CaHgCdF₆ [P4₂nm]; r²SCAN; nearest neighbours (Cd–F) 2.21 Å; nearest neighbours (Ca–F) 2.24 Å; nearest neighbours (Hg–F) 2.27 Å
beta-SnSe [Cmcm], Ni on Sn's site; r2SCAN+rVV10 with HSE06 band edges (remark: By its imaginary polar vibration the perfect crystal would distort at 0 K, and these numbers are for the undistorted form); transition level below conduction band (0/-1) 0.36 eV; transition level below conduction band (-1/-2) 0.01 eV